At the DFT-r2SCAN level, MnTi3Se6 (R-3, #148) shows a total magnetic moment per atom of 0.30 Bohr magnetons per atom.
At the r²SCAN+rVV10 level, KLiCa2Cl6 (R3, #146) shows a cell volume per atom of 26.4 A^3/atom.